First-principles data

Au₅Cr (Cm, no. 8) by r2SCAN -> mean Bader atomic volume of chromium 11.6 Å^3, mean Bader atomic volume of gold 18.4 Å^3